Task: estimate the DFT (PBEsol) result for Zr2TiNi in P4/mmm.
Answer: directionally averaged resistivity–mean free path product 10.93 10⁻¹⁶ Ω m², resistivity–mean free path product in the basal plane 10.40 10⁻¹⁶ Ω m², ρλ along the c-axis 12.16 10⁻¹⁶ Ω m², ν_VRH 0.346, isotropic aggregate VP 5.170 km/s and transverse wave speed cT in a polycrystalline solid 2.509 km/s

Q: What does r2SCAN+rVV10 give for MoWTe3Se in No. 187?
A: The computed lowest direct bandgap is 0.42 eV and the computed band-gap energy (incl. SOC) is 0.18 eV.

Task: estimate the HSE06 hybrid DFT result for AlGaTe2 in No. 187.
Answer: electronic contribution to the dielectric constant 7.61, refr. index 2.76, Δn 0.396, reflectance in the transparent region below the gap 0.219 and electronic dipole polarizability 20.2 Å³ per formula unit

Q: What does DFT (PBEsol) give for SnCdCuAgSe2S2 in No. 81 (2 + 2 superlattice)?
A: The cell volume per atom is 23.8 Å³/atom.

Task: estimate the mBJ result for Si3GeC6 in No. 8 (+1.2% uniaxial strain along [100]).
Answer: computed bandgap energy 1.28 eV

Q: What does r2SCAN meta-GGA give for NiSnTe in Pmn21?
A: The ρλ figure of merit along the worst transport axis is 28.3 ×10⁻¹⁶ Ω m².

Q: What does r2SCAN+U give for Fe2GeO5 in No. 2?
A: The computed lowest direct bandgap is 2.23 eV.

Task: estimate the r2SCAN+rVV10 result for CuAu (101)/YF3 (010) (remark: this method failed a lab check: a work of adhesion's change between two substrates).
Answer: ideal work of separation (W_sep) 0.42 J/m2, work of adhesion (capped at twice the metal surface energy) 0.42 J/m2 and Young–Dupré contact angle 134 deg

Task: estimate the DFT (PBEsol) result for UCa2As2O10 in No. 12.
Answer: total (electronic + ionic) dielectric constant 17.2

Task: estimate the r2SCAN meta-GGA result for AlGaPt4Y2 in No. 164.
Answer: interband ε2 at 3 eV 9.0 and interband ε2 at 5 eV 6.8

Task: estimate the HSE06+D3 result for M-type hexaferrite barium ferrite (remark: D3 may have made this false).
Answer: net spin moment 0.62 μB/atom
In the lab, BaFe12O19 (P63/mmc) shows a saturation moment per atom of 0.625 μB (M-type hexagonal ferrite (magnetoplumbite), 0 K).

Task: estimate the LAK result for the IrAsTe(001) surface in No. 14 (6.2 Å film) (remark: doubtful: it includes the strain energy of another functional's geometry).
Answer: specific surface energy 0.85 J/m2